Simulation summary

PBEsol predicts that Zr₂GaB in #166 has a bulk modulus B of 117 GPa.
r²SCAN gives ZnSiO3 in Pbca an electron DOS effective mass of 0.43 m_0, a Nc at 300 K of 7e+18 cm⁻³, an energy separation to the next conduction band of 0.43 eV, an effective mass of holes of 5.7 m_0, a DOS effective mass m*_DOS (holes) of 7.3 m_0 and an effective density of states for holes at T = 300 K of 5e+20 cm⁻³.
r²SCAN gives Nb₈Pd in #139 (remark: metallic, and in good metals electrons carry most of the heat) a Pugh ratio (K/G) of 3.62, a longitudinal sound velocity of 5.32 km/s, a S-wave velocity VS of 2.39 km/s, a Debye velocity of 2.70 km/s, a ΘD of 308 K and a minimum phonon thermal conductivity of 0.83 W m-1 K-1.
PET-OMat-S (machine-learned potential) predicts that Ba5Ga6 in P-6m2 (on the lattice of Ba5Al6) has a bulk modulus B of 20 GPa.
r²SCAN+U gives MnV(PO₄)₂F₂ in #2 a calculated band gap Eg of 1.50 eV.
r²SCAN predicts that HfFeIrAl in #216 (remark: signs depend on the cell's orientation) has a piezoelectric matrix element d14 (strain-charge form) of -2.9 pC/N.
r²SCAN with HSE06 band edges predicts that antisite Si on the Al sublattice (Si(Al)) in alpha-Al₄SiC₄ (site 2a at 0 0 0, in the growth that favours it most) (remark: further charges may be stable) has an E_f(q = +1, EF = E_VBM) of -1.32 eV and an E_f(q = 0, EF = E_VBM) of 0.59 eV.
r²SCAN predicts that SrNi4As2 in R-3m has an enthalpy of formation of -0.50 eV/atom.
the study of adsorption in HSE06 (starting from r²SCAN+rVV10's structures) gives the (010) surface of AgZnGaTe3 in Cm a hybrid-DFT (HSE06) adsorption energy for *O of 1.77 eV, a hybrid-DFT (HSE06) adsorption energy for *S of 0.53 eV and an oxygen adsorption energy minus sulfur adsorption energy with the HSE06 hybrid functional of 1.24 eV.
r²SCAN+rVV10 gives CaCd₂Sb₂ in #164 an electron DOS effective mass of 0.37 m_0, a Nc at 300 K of 5.6e+18 cm⁻³, an energy separation to the next conduction band of 0.60 eV, an effective mass of holes of 0.29 m_0, a DOS effective mass m*_DOS (holes) of 0.56 m_0 and an effective density of states for holes at T = 300 K of 1.1e+19 cm⁻³.
r²SCAN+rVV10 predicts that amorphous In83Sn17 oxide (remark: a learned potential made the glass; this method failed its lab check; its conductivities tend to be low) has a harmonic Allen-Feldman heat conductivity at 300 K of 0.804 W m-1 K-1 and a Dth at 300 K of 0.324 mm²/s.
r²SCAN gives Np3Si2 in P4/mbm a mean Bader charge on neptunium atoms of 0.89 e and a mean Bader charge on silicon atoms of -1.33 e.
r²SCAN gives the Cs₂MgGe₄ (110) surface in #63 a specific surface energy of 0.16 J m-2.
r²SCAN predicts that Ca₂Pd₂Cd in #71 has a Vzz(Ca) of -1.89 ×10²¹ V/m², a Ca quadrupolar asymmetry parameter ηQ of 0.89, a magnitude of CQ(Ca) of 1.86 MHz, a max. NQR freq. (Ca) of 0.365 MHz, a Vzz(Pd) of 10.1 ×10²¹ V/m² and a Pd quadrupolar asymmetry parameter ηQ of 0.92.
r²SCAN predicts that HfVCo₄ in #216 has a Hf 5d electron count per atom (filled states) of 3.3, an occupied Hf 5d band center relative to the Fermi level of -2.62 eV, a V 3d electron count per atom (filled states) of 3.9, an occupied V 3d band center relative to the Fermi level of -1.43 eV, a Co 3d electron count per atom (filled states) of 7.8 and an occupied Co 3d band center relative to the Fermi level of -2.55 eV.
HSE06 predicts that SrLuCuS₃ in #63 has an electronic contribution to the dielectric constant of 5.65, a n of 2.38, a birefringence of 0.146, a reflectance in the transparent region below the gap of 0.166 and a clamped-ion polarisability of 18.3 Å³ per formula unit.